Computed values

ordered PtSe0.5S0.5 (P-4m2) was studied in derived from DFT (r2SCAN), where its band gap of the r2SCAN run from which G0W0 starts equals 0.59 eV.